We ran rev-vdW-DF2 on Pt11TiS24 (R-3) and found that its cell volume (hexagonal axes) is 2012 Å³ and its number of atoms in the cell is 108.

We ran WC on SnMoS4 (Imma) and found that its volume of the unit cell (24 atoms) is 537.3 Å³ and its volume per atom is 22.39 Å³.

We ran GGA-PBEsol on Zn3S2Se (R3m) and found that its unit-cell volume (hexagonal axes) is 364.9 Å³ and its number of atoms in the cell is 18.

We ran PBEsol+U on ZnTiBr6 (Fm-3m) and found that its volume of the unit cell (Z = 4) is 1019 Å³.

We ran GGA-PBEsol on Zn3Sb2 (Pn-3m) and found that its conventional cell volume (Z = 2) is 243.8 Å³.

When Al4GaN3O3 (Pmm2) is calculated with HSE, the cell volume (Z = 1) is 126.8 Å³.

We ran r²SCAN on IrNi2InB (P4/mmm) and found that its volume of the conventional unit cell is 63.10 Å³ and its number of atoms in the cell is 5.

We ran HSE on Mn5Pb2Al (I4/mmm) (remark: doubtful: it relaxed to a cell whose proportions differ from the given one's by over 8%) and found that its cell volume V is 320.9 Å³ and its number of atoms in the cell is 16.

We ran r²SCAN on NiIr2Cu3 (Pmmm) and found that its conventional cell volume is 74.12 Å³ and its number of atoms in the cell is 6.

When β-PbO (Pbcm) is calculated with r²SCAN, the conventional cell volume is 164.0 Å³ and the number of formula units Z is 4.

We ran r²SCAN on CuAlI4 (I-4) and found that its conventional cell volume is 454.2 Å³ and its number of formula units Z is 2.

We ran PET-OMat-S (machine-learned potential) on InO (I4/mmm) and found that its volume of the conventional unit cell is 151.8 Å³ and its number of atoms in the cell is 8.

We ran PET-MAD-S 1.6 (machine-learned potential) on GeSb2Te4 (R-3m) and found that its volume of the unit cell (hexagonal axes) is 628.3 Å³ and its number of formula units Z is 3.

We ran MACE-MPA-0 (machine-learned potential) on Pt4ZnGa3Ge4 (P-43m) and found that its conventional cell volume is 216.3 Å³ and its number of atoms in the cell is 12.

We ran r²SCAN on Ba2Rh2Sn (C2/c) and found that its unit cell volume is 533.6 Å³, its number of formula units Z is 4 and its volume per atom is 26.68 Å³.

We ran optB88-vdW on 1T-PtSe2 and found that its volume of the conventional unit cell (Z = 1) is 66.68 Å³ and its volume per atom is 22.23 Å³.